Task: estimate the r2SCAN result for La8Ir3Au3N (R-3m).
Answer: colour CIELAB (L*) 66, colour CIELAB (a*) 12, colour CIELAB (b*) 0.00 and colour CIELAB (C*) 12

Q: What does r2SCAN give for ScNiCu2 (I4/mmm)?
A: The colour CIELAB (L*) is 78, the colour CIELAB (a*) is 1, the colour CIELAB (b*) is 0.00 and the colour CIELAB (C*) is 1.

Task: estimate the r2SCAN result for Bi4 Pd3 (C2/m).
Answer: colour CIELAB (L*) 86, colour CIELAB (a*) -2, colour CIELAB (b*) 7 and colour CIELAB (C*) 7

Task: estimate the r2SCAN result for Hf2AuP (R-3m).
Answer: colour CIELAB (L*) 76, colour CIELAB (a*) 3, colour CIELAB (b*) 7 and colour CIELAB (C*) 8

Task: estimate the r2SCAN result for Cu2 Ga3 Sr1 (Cmcm).
Answer: colour CIELAB (L*) 82, colour CIELAB (a*) 0.00, colour CIELAB (b*) 0.00 and colour CIELAB (C*) 0.00

Q: What does r2SCAN give for Ag2 Al3 Zn8 (P2/m)?
A: The colour CIELAB (L*) is 90, the colour CIELAB (a*) is 0.00, the colour CIELAB (b*) is -3 and the colour CIELAB (C*) is 3.

Q: What does r2SCAN give for Ga5 Rh1 Sc2 (I4/mmm)?
A: The colour CIELAB (L*) is 81, the colour CIELAB (a*) is 1, the colour CIELAB (b*) is 4 and the colour CIELAB (C*) is 4.

Task: estimate the r2SCAN result for Pt6 Ti1 Zr1 (P4/mmm).
Answer: colour CIELAB (L*) 82, colour CIELAB (a*) -2, colour CIELAB (b*) 1 and colour CIELAB (C*) 2

Task: estimate the r2SCAN result for Ba1 Cu2 Ir1 (R-3m).
Answer: colour CIELAB (L*) 76, colour CIELAB (a*) 1, colour CIELAB (b*) -2 and colour CIELAB (C*) 2

Q: What does r2SCAN give for F6 Na1 Pt1 (R-3)?
A: The colour CIELAB (L*) is 47, the colour CIELAB (a*) is -10, the colour CIELAB (b*) is 0.00 and the colour CIELAB (C*) is 10.

Q: What does r2SCAN give for Au1 Ba1 Ge2 Sn1 (I4mm)?
A: The colour CIELAB (L*) is 78, the colour CIELAB (a*) is 3, the colour CIELAB (b*) is 0.00 and the colour CIELAB (C*) is 3.

Task: estimate the r2SCAN result for Ca2 Cu4 In3 (Cmce).
Answer: colour CIELAB (L*) 86, colour CIELAB (a*) -2, colour CIELAB (b*) 10 and colour CIELAB (C*) 10